DFT results

Q: What does mBEEF give for GaAg2Y3 [P4/mmm]?
A: The unit cell volume (6 atoms) is 142.2 Å³.

Task: estimate the PBE result for bcc elemental iron.
Answer: unit cell volume 23.00 Å³, number of atoms in the cell 2 and volume per atom 11.50 Å³

Task: estimate the r2SCAN result for strontium scandate [Fd-3m].
Answer: unit cell volume 792.9 Å³ and number of formula units Z 8

Task: estimate the PBEsol result for BaCaNb2O6 [P4/mmm].
Answer: unit cell volume (10 atoms) 131.0 Å³

Task: estimate the r2SCAN result for Sc6As5Se [R3m].
Answer: unit cell volume (hexagonal axes) 744.5 Å³ and number of formula units Z 3

Q: What does PBEsol give for Zn3Au2Rh [P4/mmm]?
A: The unit cell volume (Z = 1) is 87.41 Å³.

Task: estimate the rMS-RPBEl result for Ga3Ti4 [P6/mmm].
Answer: unit cell volume 110.8 Å³ and number of formula units Z 1

Q: What does rVV10 give for TiZrSe2Te2 [P2/m]?
A: The unit cell volume is 163.1 Å³ and the number of formula units Z is 1.

Task: estimate the MACE-MPA-0 (machine-learned potential) result for chalcopyrite AgAlSe2 [I-42d].
Answer: unit cell volume 406.3 Å³ and number of formula units Z 4

Task: estimate the PBE result for MgZn4Te5 [R3m].
Answer: unit cell volume (hexagonal axes) 914.2 Å³ and number of formula units Z 3

Q: What does GFN1-xTB (tight binding) give for Co3RuSi8 [Cmmm]?
A: The unit cell volume (24 atoms) is 345.1 Å³ and the volume per atom is 14.38 Å³.

Task: estimate the r2SCAN result for TaAu2F3 [Pm].
Answer: unit cell volume (Z = 12) 1228 Å³

Task: estimate the r2SCAN result for TlAu2Y [Fm-3m].
Answer: unit cell volume (Z = 4) 349.6 Å³

Q: What does r²SCAN+rVV10 give for ReTaTe4 [Pc]?
A: The unit cell volume is 315.4 Å³ and the number of atoms in the cell is 12.

Q: What does HSE06 give for Cd2As3I [C2/c]?
A: The unit cell volume (Z = 4) is 655.9 Å³ and the volume per atom is 27.33 Å³.

Task: estimate the PBEsol result for Sc4BP2 [I4/mmm].
Answer: unit cell volume 253.5 Å³ and number of formula units Z 2

Q: What does r2SCAN give for Ga2YCa [Amm2]?
A: The unit cell volume is 199.0 Å³ and the number of formula units Z is 2.

Task: estimate the PBEsol result for Pb2TeS [P4/mmm].
Answer: unit cell volume (4 atoms) 118.9 Å³

Task: estimate the r2SCAN result for Ca7Tl3N2 [Cmmm].
Answer: unit cell volume 587.8 Å³, number of formula units Z 2 and volume per atom 24.49 Å³

Task: estimate the SCAN result for Al2In4AsSb5 [P3m1].
Answer: unit cell volume (Z = 1) 381.9 Å³

Q: What does r2SCAN give for AgPd2Ba6 [P-31m]?
A: The unit cell volume is 424.3 Å³ and the number of atoms in the cell is 9.

Q: What does vdW-DF2 give for rocksalt ytterbium monoarsenide?
A: The unit cell volume is 214.5 Å³ and the number of formula units Z is 4.

Q: What does rVV10 give for InBNP [P-6m2]?
A: The unit cell volume is 72.85 Å³, the number of formula units Z is 1 and the volume per atom is 18.21 Å³.

Task: estimate the r2SCAN result for DyCuPb [P63mc].
Answer: unit cell volume 133.1 Å³ and number of formula units Z 2